Calculated properties

According to hybrid DFT (HSE06), electrons trapped by the film itself in hydrogenated amorphous silicon, with 10% H (remark: this method failed its lab check in oxides; a learned potential made the glass) has a standard deviation over sites of the transition level above valence band (0/-1) of 0.34 eV.

At the HSE06 + SOC level, AgAlSnTe4 (I-4) shows a undoped Seebeck coefficient with scattering by density of states (600 K) of 19 μV/K and a undoped Seebeck coefficient with scattering by density of states (900 K) of -124 μV/K.

According to DFT (r2SCAN), a vacant carbon site complexed with a fluorine substitutional on carbon in 4H-SiC (P6_3mc) has a binding energy (positive if they attract) (F_C(+1) + v_C(+2) → F_C–v_C(+3)) of 0.38 eV, a binding energy (positive if they attract) (F_C(+1) + v_C(+1) → F_C–v_C(+2)) of 1.06 eV, a binding energy (positive if they attract) (F_C(+1) + v_C(0) → F_C–v_C(+1)) of 1.61 eV, a binding energy (positive if they attract) (F_C(+1) + v_C(-1) → F_C–v_C(0)) of 2.21 eV and a binding energy (positive if they attract) (F_C(+1) + v_C(-2) → F_C–v_C(-1)) of 2.73 eV.

According to DFT (PBEsol), a bismuth substitutional on niobium in cubic NbRb2Cl6 (Fm-3m) (1-in-4 replacement) has a substitution energy of 1.19 eV.

At the r2SCAN+rVV10 level, monoclinic BiLa6Se5 (C2/m) shows an interband ε2 (3 eV) of 3.3 and an interband ε2 (5 eV) of 6.6.

According to DFT (r2SCAN), trigonal V2AmRb3O8 (P-3m1) has an energy above hull of 0.0 meV/atom, a cohesive energy of 5.28 eV/atom, a density of 4.78 g/cm³ and a formation energy with spin-orbit coupling of -2.677 eV/atom.

According to DFT (r2SCAN), rhombohedral Al4ZnAs4Se (R3m) has a specific heat at 300 K of 0.406 J/(g K).

According to r2SCAN+U, tetragonal NbAmCu2Ra2O8 (P4/mmm) has a states at the Fermi level per eV per atom of its element (Ra 6d) of 0.002, a states at the Fermi level per eV per atom of its element (Cu 3d) of 0.088, a states at the Fermi level per eV per atom of its element (Am 6d) of 0.005, a states at the Fermi level per eV per atom of its element (Am 5f) of 1.14, a states at the Fermi level per eV per atom of its element (Nb 4d) of 0.00 and a states at the Fermi level per eV per atom of its element (O 2p) of 0.029.

According to DFT (r2SCAN), AgAu5Zn2 (Pbam) has a unscreened plasma energy of free electrons of 7.12 eV, a least unscreened plasma energy over polarisations of 6.98 eV, a plasmonic quality −ε1/ε2 at 633 nm of 2.4, a sunlight absorbed by an opaque piece of 21 %, a daylight through a 10 nm film of 47 % and a width of hyperbolic range of 0.00 eV.

At the DFT (r2SCAN) level, rhombohedral AlAu4Y2Ca (R-3m) shows a field gradient Vzz (Al) of -1.18 ×10²¹ V/m², a field gradient's asymmetry (Al) of 0.00, a quadrupole coupling size (Al) of 4.17 MHz and a highest NQR line (Al) of 1.25 MHz.

At the DFT (r2SCAN) level, HfTiMo14 (Cmmm) shows a states at the Fermi level per eV per atom of its element (Hf 5d) of 0.27, a states at the Fermi level per eV per atom of its element (Ti 3d) of 0.40 and a states at the Fermi level per eV per atom of its element (Mo 4d) of 0.41.

At the DFT (r2SCAN) level, Y2NiTe (Cmcm) shows a reflectance (450 nm) of 33 %, a reflectance (550 nm) of 38 %, a reflectance (633 nm) of 38 % and a reflectance (650 nm) of 38 %.

At the hybrid DFT (HSE06) level, orthorhombic CaTl2Cl3F (Immm) shows a calculated least direct gap of 4.03 eV, a calculated band gap with spin-orbit coupling of 3.71 eV and a calculated least direct gap with spin-orbit coupling of 3.78 eV.

At the PBE0 level, a lanthanum substitutional on zirconium complexed with a chlorine substitutional on oxygen in monoclinic ZrO2 shows a transition level above valence band (+4/+2) of 0.89 eV, a transition level above valence band (+2/0) of 1.09 eV and a transition level above valence band (0/-1) of 5.31 eV.

At the DFT (PBEsol) level, trigonal Al2VTi3N2 (P3m1) shows a volume of 12.5 Å³ per atom.

According to DFT (r2SCAN), TaCo (Pnma) has a nearest neighbours (Ta–Co) of 2.53 Å.